Simulation summary

formula  space group  functional  result
Zr6RhNi  Pm-3  hybrid DFT (HSE06)  cell volume V (Z = 1) 156.9 Å³
CaNbNO2  P4mm  DFT (r2SCAN)  cell volume V (5 atoms) 68.58 Å³
TiNbSi4  F222  hybrid DFT (HSE06)  cell volume V (Z = 4) 339.7 Å³
AgCu2AsTe4  I-42m  r²SCAN+rVV10  cell volume V 440.5 Å³; number of atoms in the cell 16
Ti2Si3C3Sn2  R3m  rev-vdW-DF2  cell volume V (hexagonal axes, 30 atoms) 463.6 Å³; volume per atom 15.45 Å³
LiScFe2O4  P4/mmm  SevenNet-l3i5 (machine-learned potential)  cell volume V 90.91 Å³; number of atoms in the cell 8; volume per atom 11.36 Å³
AlBP2  P-6m2  DFT (LDA)  cell volume V 79.57 Å³; number of formula units Z 1
AgAl5Te8  F-43m  RPBE  cell volume V 1666 Å³; number of formula units Z 4; volume per atom 29.76 Å³
MgCd2PAs  P3m1  DFT (PBEsol)  cell volume V (Z = 1) 104.9 Å³
ordered CdSe0.5S0.5  P3m1  SG4  cell volume V (4 atoms) 106.0 Å³
Rb2Sc2Sb2S  I4/mmm  PET-MAD-S 1.6 (machine-learned potential)  cell volume V 452.1 Å³; number of formula units Z 2; volume per atom 32.29 Å³
LaZnC  C2/m  DFT (r2SCAN)  cell volume V (12 atoms) 244.2 Å³; volume per atom 20.35 Å³
Cs2CdPb  Cmcm  PET-MAD-S 1.6 (machine-learned potential)  cell volume V (Z = 4) 784.5 Å³
CuInAl4S8  R3m  DFT (PBE)  cell volume V (hexagonal axes) 792.7 Å³; number of atoms in the cell 42; volume per atom 18.87 Å³
CsCl-type potassium bromide  -  LAK  cell volume V (Z = 1) 62.23 Å³
ScAgTe2  P-3m1  PET-OMAD-S (machine-learned potential)  cell volume V (Z = 1) 100.5 Å³; volume per atom 25.12 Å³
rhodium dioxide (RhO2)  R-3m  rVV10  cell volume V (hexagonal axes, Z = 3) 106.7 Å³
chalcopyrite MgSnAs2  I-42d  hybrid DFT (HSE06)  cell volume V 442.8 Å³; number of atoms in the cell 16; volume per atom 27.67 Å³
Ta2AgPd3Cu2  I4/mmm  DFT (PBEsol)  cell volume V 468.5 Å³; number of formula units Z 4
Co8P8Te5Se3  P1  PET-OMAD-S (machine-learned potential)  cell volume V 376.5 Å³; number of formula units Z 1
Nb6Ni16Ge3As4  R-3m  DFT (r2SCAN)  cell volume V (hexagonal axes) 1113 Å³; number of formula units Z 3
Mg2Zn3S3Se2  Cm  BLYP  cell volume V 484.5 Å³; number of atoms in the cell 20
NaGaSe2  I-42d  DFT (LDA)  cell volume V (16 atoms) 404.7 Å³
ScTi8N11  P-1  DFT (r2SCAN)  cell volume V 210.6 Å³; number of formula units Z 1; volume per atom 10.53 Å³